Computed values

Calculations on V3Ag in Pm-3m with WC yield a D(E) averaged from about 0.2 eV below to about 0.2 eV above E_F of 1.686 states/eV per atom and an average band velocity magnitude at E_F of 2.360 10⁵ m/s.
Calculations on the (010) surface of Sr2HfBiO6 in P21/c (film thickness 8.9 Å) with r²SCAN+rVV10 (remark: doubtful: a missing or small moment may come from starting with too little spin, or none) yield a D(E) averaged from about 0.2 eV below to about 0.2 eV above E_F of 0.205 states/eV per atom.
With r2SCAN, we obtain for NbTaSi2C4 in P3m1 (under uniaxial strain of -1.6% in the [11-20] direction) a D(E) averaged from about 0.2 eV below to about 0.2 eV above E_F of 0.354 states/eV per atom, an elastic strain energy of 3.565 meV atom⁻¹ and a longitudinal stress in uniaxial tension (+) or compression (−) of -5.737 GPa.
Calculations on a 2D slab of MoVSe2Te2 in Pm (2-layer) with r2SCAN yield a D(E) averaged from about 0.2 eV below to about 0.2 eV above E_F of 0.307 states/eV per atom, an electron spin polarization in an energy window around E_F of -57.72 % and a maximum site-projected spin moment of 1.104 μB.
With r²SCAN-L, we obtain for MgPd2Ga in Fm-3m a D(E) averaged from about 0.2 eV below to about 0.2 eV above E_F of 0.396 states/eV per atom and an average band velocity magnitude at E_F of 8.650 10⁵ m/s.
Calculations on the (100) surface of Nb2Pd in Fmmm (3.6 Å film) with r2SCAN yield a D(E) averaged from about 0.2 eV below to about 0.2 eV above E_F of 1.167 states/eV per atom.
Calculations on In3GaN3Sb in P3m1 with HSEsol yield a D(E) averaged from about 0.2 eV below to about 0.2 eV above E_F of 0.141 states/eV per atom.
Calculations on Sc2SeS in R-3m with HSE06 yield a D(E) averaged from about 0.2 eV below to about 0.2 eV above E_F of 0.368 states/eV per atom, an average band velocity magnitude at E_F of 4.816 10⁵ m/s, a G_H of 46.56 GPa, a VRH Young's modulus of 120.5 GPa, an elastic modulus C11 of 155.2 GPa and an elastic modulus C12 of 71.62 GPa.
With r2SCAN, we obtain for the (110) surface of Sc3Zr in P4/mmm (film thickness 6.8 Å) a D(E) averaged from about 0.2 eV below to about 0.2 eV above E_F of 2.068 states/eV per atom.
With LDA, we obtain for Ag2Al3 in I4/mmm (on the lattice of Cu2Al3) a D(E) averaged from about 0.2 eV below to about 0.2 eV above E_F of 0.360 states/eV per atom.
Calculations on Ir8Ag in I4/mmm with PBEsol yield a D(E) averaged from about 0.2 eV below to about 0.2 eV above E_F of 1.114 states/eV per atom.
Calculations on YNiCuZn in R3m (under uniaxial strain of +1% in the [11-20] direction) with SOGGA11 yield a D(E) averaged from about 0.2 eV below to about 0.2 eV above E_F of 0.612 states/eV per atom, an average band velocity magnitude at E_F of 4.928 10⁵ m/s, an elastic strain energy of 0.430 meV atom⁻¹ and a longitudinal stress in uniaxial tension (+) or compression (−) of 0.945 GPa.
Calculations on FeCo4Pd in P3m1 with HSE06 yield a D(E) averaged from about 0.2 eV below to about 0.2 eV above E_F of 0.328 states/eV per atom, an electron spin polarization in an energy window around E_F of -33.34 % and a maximum site-projected spin moment of 3.288 μB.
Calculations on Hf4GaGeC2 in P-6m2 with rSCAN yield a D(E) averaged from about 0.2 eV below to about 0.2 eV above E_F of 0.323 states/eV per atom.
Calculations on the (110) surface of Fe2Pd8Au in C2/m (film thickness 11.2 Å) with PBEsol yield a D(E) averaged from about 0.2 eV below to about 0.2 eV above E_F of 0.812 states/eV per atom, an electron spin polarization in an energy window around E_F of -48.25 % and a maximum site-projected spin moment of 3.338 μB.
With PBEsol, we obtain for the (101) surface of Ti4Rh5Al in P4/mmm (8.6 Å film) a D(E) averaged from about 0.2 eV below to about 0.2 eV above E_F of 0.893 states/eV per atom.